DFT results

When Na2Si6O13 (space group C2/c) is calculated with DFT (r2SCAN), the volume per atom is 14.3 Å^3/atom. When the (010) surface of ZnH2Se2O8 (space group P21/c) (ending in O (out of 3 O) over Se, 2 O (out of 3 O), O and ZnH, from the bulk band edges) is calculated with hybrid DFT (HSE06), the surface electron affinity is 5.85 eV. When CaSnP4O12 (space group C2/c) is calculated with DFT (r2SCAN), the 5s orbital population per Sn atom (occupied states) is 1.9, the occupied Sn 5s band centre relative to the VBM is -3.29 eV, the 5p orbital population per Sn atom (occupied states) is 0.8, the occupied Sn 5p band centre relative to the VBM is -5.27 eV, the 3p orbital population per P atom (occupied states) is 1.1 and the occupied P 3p band centre relative to the VBM is -6.81 eV. When InGa4PN3Sb (space group Cm) is calculated with DFT (r2SCAN), the average bond length from P to its 4 closest atoms is 2.336 Å and the average bond length from N to its 4 closest atoms is 2.060 Å. When a S-on-B antisite in B2CS (space group I-42d) is calculated with r²SCAN with HSE06 band edges, the ZPL of the conduction-band-to-defect transition (initial charge state +1) is 1.26 eV, the E_rel (e⁻ capture at q = +1) is 0.51 eV, the mean energy of the phonons coupled to electron capture by a center of charge +1 is 61 meV, the classical ΔE_b for nonradiative electron capture at charge +1 is 0.28 eV, the PL band maximum ħω_max for radiative capture of a CBM electron in charge state +1 is 0.75 eV and the PL band width W(300 K) for electron capture by the +1 state is 0.45 eV. When HfSc2Au (space group P4/mmm) is calculated with DFT (r2SCAN), the lowest zone-centre optic mode frequency (negative when imaginary) is 78.17 cm⁻¹. We ran r²SCAN+rVV10 on Pd3Sn(100) [Pm-3m] grown on strontium oxide (100) [Fm-3m] (remark: this method failed a lab check: work of separation) and found that its interfacial work of separation is 1.17 J m⁻². When MgHgZn2S4 (space group I-42m) is calculated with GW (G0W0 from r²SCAN), the calculated minimum vertical gap between the valence and conduction bands is 3.06 eV, the Z_VBM is 0.77, the Z(CBM) is 0.80, the calculated band-gap energy (incl. SOC) is 3.04 eV and the calculated lowest direct energy gap with spin–orbit effects is 3.04 eV. When dinickel boride (space group I4/mcm) (biaxially strained by +1% in the (001) plane) is calculated with DFT-PBEsol (remark: without LO-TO splitting), the highest optical phonon frequency at Γ is 482 cm⁻¹. We ran DFT (r2SCAN) on the (0001) surface plane of InSiS3 (space group R-3) and found that its surface ionization energy is 6.49 eV. We ran DFT (r2SCAN) on NdMg2Cu9 (space group P6_3/mmc) and found that its hyperbolic window width is 0.00 eV and its interband ε_2 averaged over 800–2500 nm is 60. We ran DFT (r2SCAN) on V3Cr8Al (space group P3m1) and found that its ρ × λ (worst axis) is 29.0 ×10⁻¹⁶ Ω m². When AgRh4Te8 (space group F-43m) is calculated with r²SCAN+rVV10, the interband ε_2 at 3 eV is 9.8 and the interband ε_2 at 5 eV is 5.6. When Li2Co(CO3)2·4H2O (space group C2/c) is calculated with r²SCAN+U+rVV10, the V_zz(Li) is 0.084 ×10²¹ V/m², the η of the EFG at Li is 0.50, the magnitude of the Li quadrupole coupling constant is 0.082 MHz, the highest pure quadrupole resonance frequency of lithium is 0.042 MHz, the V_zz(Co) is -7.04 ×10²¹ V/m² and the η of the EFG at Co is 0.52. We ran DFT (r2SCAN) on AcOBr (space group P4/nmm) and found that its electron polaron coupling constant α is 2.45, its electron polaron stabilization energy is 92 meV, its m*_pol (electron) is 0.83 m_0, its hole Fröhlich parameter α_h is 3.73, its binding energy E_pol of a hole polaron is 144 meV and its hole effective mass including the polaron correction is 3.2 m_0. When AgCdInS3 (space group C222_1) (start: r²SCAN, carriers: holes) is calculated with G0W0 from r²SCAN, with spin-orbit coupling where it matters, averaged at 300 K, over all directions, the G₀W₀ mean hole effective mass m_h* is 1.02 m_0. When Sc2ZnAl (space group Fm-3m) is calculated with rVV10, the volume per atom is 19.1 Å^3/atom. We ran DFT (r2SCAN) on Nd2TeO6 (space group P212121) and found that its energy separation between the two highest valence bands is 0.00 eV. When Y2Pt4ZnGe3 (space group P-4m2) is calculated with DFT (r2SCAN), the Y 4d partial density of states at the Fermi level per eV per Y atom is 0.63, the Pt 5d partial density of states at the Fermi level per eV per Pt atom is 0.38, the Zn 3d partial density of states at the Fermi level per eV per Zn atom is 0.012, the Ge 4s partial density of states at the Fermi level per eV per Ge atom is 0.029 and the Ge 4p partial density of states at the Fermi level per eV per Ge atom is 0.34. We ran DFT (r2SCAN) on Ba4RhIr2O10 (space group Cmc2_1) and found that its electron effective mass m* is 4.80 m_0. We ran DFT (r2SCAN) on ScIr2Zn (space group P4/mmm) and found that its G-modulus is 67.9 GPa, its elastic modulus is 183 GPa, its Poisson's ratio (μ) is 0.35, its density is 13.7 g/cc, its bulk modulus B is 199 GPa and its A^U is 2.1. We ran DFT (r2SCAN) on KSeO3F (space group P-3m1) and found that its average QTAIM charge of K is 0.91 e, its average QTAIM charge of Se is 2.98 e, its average QTAIM charge of O is -1.08 e and its average QTAIM charge of F is -0.65 e. When Ti2NiRu (space group P4/mmm) is calculated with DFT (r2SCAN), the spectral reflectance R(λ) at 450 nm is 53 %, the spectral reflectance R(λ) at 550 nm is 50 %, the spectral reflectance R(λ) at 633 nm is 46 % and the spectral reflectance R(λ) at 650 nm is 46 %. We ran DFT (r2SCAN) on BaCa2LaPd (space group P4/mmm) and found that its position of the reflectivity dip is 650 nm and its reflectance at the dip minimum is 54 %.